Crystal & Symmetry & Method & Result \\
\hline
CrNi3 & P-6m2 & PBEsol & volume of the unit cell 42.17 Å³; number of formula units Z 1 \\
ordered Hg$_{0.75}$Zn$_{0.25}$Se$_{0.5}$Te$_{0.5}$ & No. 38 & r²SCAN+D3(BJ)-ATM & volume of the unit cell 483.7 Å³; number of atoms in the cell 16 \\
Cd1 Sb2 & No. 33 & PBEsol & volume of the unit cell 419.7 Å³; number of atoms in the cell 12 \\
Cl9 Rb3 W2 & No. 194 & r²SCAN+U+rVV10 & volume of the unit cell 756.6 Å³; number of atoms in the cell 28 \\
Ba2 O6 Sn1 Ti1 & No. 225 & PBE & volume of the unit cell (Z = 4) 555.4 Å³; volume per atom 13.88 Å³ \\
Au2 Ba1 Sn1 Sr1 & No. 5 & PBEsol & volume of the unit cell 280.7 Å³; number of formula units Z 2 \\
Cl6 Li1 Tl3 & No. 225 & rev-vdW-DF2 & volume of the unit cell (40 atoms) 1054 Å³ \\
In2Ga3As5 & Cm & PET-OMat-S (machine-learned potential) & volume of the unit cell 521.0 Å³; number of formula units Z 2; volume per atom 26.05 Å³ \\
Y6ScGaN8 & C2/m & PET-OMAD-S (machine-learned potential) & volume of the unit cell (32 atoms) 425.9 Å³; volume per atom 13.31 Å³ \\
Ge1 Ir1 Ti1 & No. 62 & HSE06 & volume of the unit cell (Z = 4) 180.8 Å³ \\
Cu3 Fe3 Zn2 & No. 123 & r2SCAN & volume of the unit cell 96.96 Å³; number of atoms in the cell 8; volume per atom 12.12 Å³ \\
Al2 Cu1 Ir1 & No. 67 & HSEsol & volume of the unit cell 208.9 Å³; number of atoms in the cell 16 \\
wurtzite InP & P63mc & r2SCAN & volume of the unit cell (Z = 2) 103.0 Å³ \\
Po1 Y1 & No. 225 & HSE06 & volume of the unit cell 251.1 Å³; number of formula units Z 4 \\
Mg1 Sr4 Zn3 & No. 123 & PBEsol & volume of the unit cell 236.6 Å³; number of formula units Z 1 \\
Ca2BaTe3 & P-3m1 & LDA & volume of the unit cell 199.5 Å³; number of atoms in the cell 6; volume per atom 33.26 Å³ \\
Cu1 K1 Se1 & No. 63 & r²SCAN+SOC & volume of the unit cell 331.8 Å³; number of formula units Z 4 \\
F2 Sr2 Te1 & No. 164 & r2SCAN & volume of the unit cell (5 atoms) 122.3 Å³ \\
As2 Ca1 In2 & No. 194 & r2SCAN & volume of the unit cell (Z = 2) 268.3 Å³ \\
rock-salt germanium(II) selenide & No. 225 & MACE-MPA-0 (machine-learned potential) & volume of the unit cell 181.5 Å³; number of formula units Z 4 \\
In3 Te4 & No. 166 & rVV10 & volume of the unit cell (hexagonal axes, Z = 3) 681.1 Å³; volume per atom 32.43 Å³ \\
zirconium disilicide & No. 139 & PBE & volume of the unit cell 99.13 Å³; number of atoms in the cell 6; volume per atom 16.52 Å³ \\
trisodium orthovanadate & No. 62 & r2SCAN & volume of the unit cell (32 atoms) 456.6 Å³ \\
CaZr2SO8 & Cmmm & MS-B86bl & volume of the unit cell 281.0 Å³; number of formula units Z 2 \\
As3 B1 In4 N2 & No. 8 & PBEsol & volume of the unit cell 396.3 Å³; number of formula units Z 2 \\
In1 La1 Te2 & No. 160 & PBEsol & volume of the unit cell (hexagonal axes) 429.9 Å³; number of formula units Z 3; volume per atom 35.83 Å³ \\
Pd1 Ti1 Zr1 & No. 123 & SevenNet-l3i5 (machine-learned potential) & volume of the unit cell (Z = 2) 109.4 Å³; volume per atom 18.24 Å³ \\
Br7 Pa1 Tl3 & No. 8 & r²SCAN+rVV10 & volume of the unit cell 776.8 Å³; number of formula units Z 2 \\
Cu1 Nb1 Si1 & No. 189 & r2SCAN & volume of the unit cell (Z = 3) 126.1 Å³ \\
Co3 Cu1 La4 & No. 25 & r2SCAN & volume of the unit cell 183.5 Å³; number of atoms in the cell 8 \\
Al2 Ca6 F1 N1 & No. 225 & r2SCAN & volume of the unit cell 943.2 Å³; number of atoms in the cell 40 \\
Co1 Fe4 Pt5 & No. 123 & PBEsol & volume of the unit cell 133.3 Å³; number of formula units Z 1 \\